compound; symmetry; method; remark; result
SnTeO5; Pnma; DFT (PBE); -; cell volume V (28 atoms) 522.0 Å³
C12H23NO6; P1; r²SCAN+rVV10; -; "unit-cell volume 350.7 Å³; number of formula units Z 1; volume per atom 8.350 Å³"
RhCu; P-6m2; CHGNet 0.3.0 (machine-learned potential); -; "unit cell volume (Z = 1) 26.52 Å³; volume per atom 13.26 Å³"
MgSb2Te2; R-3m; r²SCAN+rVV10; -; "cell volume V (hexagonal axes) 433.6 Å³; number of formula units Z 3"
hexagonal cadmium telluride; P6_3mc; MACE-MPA-0 (machine-learned potential); -; unit cell volume (Z = 2) 147.4 Å³
monoclinic hafnium oxide; -; DFT (r2SCAN); -; "unit cell volume 136.5 Å³; number of formula units Z 4"
InGa2AlSb4; C2/m; hybrid DFT (HSE06); -; "conventional cell volume 396.2 Å³; number of formula units Z 2; volume per atom 24.77 Å³"
rutile tin dioxide; -; r²SCAN+rVV10; -; "volume of the conventional unit cell 72.00 Å³; number of atoms in the cell 6"
CdZnSSe; Pmm2; Stillinger-Weber (force field); -; "volume of the conventional unit cell 95.00 Å³; number of atoms in the cell 4"
half-Heusler yttrium platinum bismuthide; -; DFT (r2SCAN); -; "cell volume 301.5 Å³; number of atoms in the cell 12"
BaIn2Te3Se; C2; hybrid DFT (HSE06); -; "unit-cell volume 516.4 Å³; number of formula units Z 2; volume per atom 36.88 Å³"
Sr2FeGeN; P21/m; DFT (r2SCAN); -; unit cell volume (10 atoms) 230.3 Å³
barium tetrafluoroborate (Ba(BF4)2); P-4n2; DFT (r2SCAN); -; "cell volume 392.9 Å³; number of formula units Z 2"
Cs2Al2N2S; C2/m; TM; -; "unit cell volume 283.9 Å³; number of atoms in the cell 14; volume per atom 20.28 Å³"
VSb; Cmcm; DFT (PBEsol); -; "volume of the unit cell 158.6 Å³; number of formula units Z 4"
NiCu2; I4/mmm; DFT-LDA; -; "cell volume 63.01 Å³; number of formula units Z 2; volume per atom 10.50 Å³"
iron(II) sulfide (FeS); Pnma; DFT (r2SCAN); -; cell volume (8 atoms) 153.9 Å³
dinickel silicide (Ni2Si); Pnma; vdW-DF3-opt2; -; "cell volume V 130.6 Å³; number of formula units Z 4"
ZrTiWTe6; P312; rev-vdW-DF2; -; "unit cell volume (9 atoms) 242.1 Å³; volume per atom 26.90 Å³"
PdNiSi2; Pmc2_1; PET-OMat-S (machine-learned potential); -; conventional cell volume (Z = 2) 108.3 Å³
Ta2TiW3Mo10; Pmmm; DFT (r2SCAN); -; "unit cell volume 254.5 Å³; number of atoms in the cell 16; volume per atom 15.91 Å³"
SrMg2Zn2; I4/mmm; DFT (PBEsol); -; volume of the conventional unit cell (10 atoms) 234.4 Å³
Pb2MgSbBi; Cmc2_1; GAM; doubtful: it relaxed to a cell whose proportions differ from the given one's by over 8%; volume of the unit cell (20 atoms) 657.3 Å³
MnVWO6; P4_2nm; r²SCAN+U; -; conventional cell volume (18 atoms) 195.3 Å³